Calculated properties

r²SCAN+U run on Ba3MnO5 (space group I4/mcm) finished: elastic constant C11 = 116 GPa, elastic constant C12 = 48.0 GPa, elastic constant C13 = 63.4 GPa, elastic constant C33 = 138 GPa, elastic constant C44 = 40.5 GPa, elastic constant C66 = 37.4 GPa
r2SCAN run on PdCu2Ag (space group Cmmm) finished: elastic constant C11 = 220 GPa, elastic constant C12 = 142 GPa, elastic constant C13 = 100 GPa, elastic constant C22 = 161 GPa, elastic constant C23 = 143 GPa, elastic constant C33 = 209 GPa
r2SCAN run on Au8ZnGa2 (space group P-1) finished: elastic constant C24 = -1.0 GPa, elastic constant C25 = 3.9 GPa, elastic constant C26 = 12.2 GPa, elastic constant C34 = -5.9 GPa, elastic constant C35 = -6.2 GPa, elastic constant C36 = -3.1 GPa
r²SCAN+rVV10 run on BaIr2F12 (space group P-1) finished: elastic constant C44 = 16.4 GPa, elastic constant C55 = 17.4 GPa, elastic constant C66 = 20.2 GPa, elastic constant C14 = -2.9 GPa, elastic constant C15 = 2.3 GPa, elastic constant C16 = -3.2 GPa
r2SCAN run on La3Ag4Ga2 (space group C2/m) finished: elastic constant C46 = -7.3 GPa
r²SCAN+rVV10 run on SrLa5Se8 (space group I-4) finished: elastic constant C16 = 1.4 GPa
r2SCAN run on Zn13Ga3 (space group Amm2) (remark: elastically unstable) finished: elastic constant C44 = -13.0 GPa, elastic constant C55 = 52.9 GPa, elastic constant C66 = 65.1 GPa
r2SCAN run on V4Ge2C (space group Pbam) finished: elastic constant C44 = 92.1 GPa, elastic constant C55 = 134 GPa, elastic constant C66 = 142 GPa
r2SCAN run on YZrAl2 (space group Pmmm) finished: elastic constant C11 = 118 GPa, elastic constant C12 = 72.8 GPa, elastic constant C13 = 43.5 GPa, elastic constant C22 = 115 GPa, elastic constant C23 = 66.1 GPa, elastic constant C33 = 129 GPa
r2SCAN run on Y2RuAg (space group P4/mmm) finished: elastic constant C11 = 164 GPa, elastic constant C12 = 46.4 GPa, elastic constant C13 = 62.5 GPa, elastic constant C33 = 113 GPa, elastic constant C44 = 37.0 GPa, elastic constant C66 = 24.4 GPa
r2SCAN run on Co2TiGe (space group Fm-3m) finished: elastic constant C11 = 286 GPa, elastic constant C12 = 156 GPa, elastic constant C44 = 132 GPa
r²SCAN+rVV10 run on PdTe2 (space group Pnma) finished: elastic constant C11 = 115 GPa, elastic constant C12 = 55.1 GPa, elastic constant C13 = 48.5 GPa, elastic constant C22 = 128 GPa, elastic constant C23 = 55.2 GPa, elastic constant C33 = 84.9 GPa
r2SCAN run on SrSeO4 (space group I41/amd) finished: elastic constant C11 = 123 GPa, elastic constant C12 = 14.4 GPa, elastic constant C13 = 40.8 GPa, elastic constant C33 = 171 GPa, elastic constant C44 = 26.9 GPa, elastic constant C66 = 2.3 GPa
r²SCAN+rVV10 run on Pt2TiS6 (space group C2/m) finished: elastic constant C46 = 4.3 GPa
r2SCAN run on Ca2ZnIrO6 (space group C2/m) finished: elastic constant C44 = 45.7 GPa, elastic constant C55 = 57.0 GPa, elastic constant C66 = 31.5 GPa, elastic constant C15 = -19.0 GPa, elastic constant C25 = -7.3 GPa, elastic constant C35 = -21.9 GPa
r2SCAN run on Pr(HCO2)3 (space group R3m) finished: elastic constant C11 = 131 GPa, elastic constant C12 = 67.2 GPa, elastic constant C13 = 52.3 GPa, elastic constant C33 = 125 GPa, elastic constant C44 = 31.2 GPa, elastic constant C14 = -9.6 GPa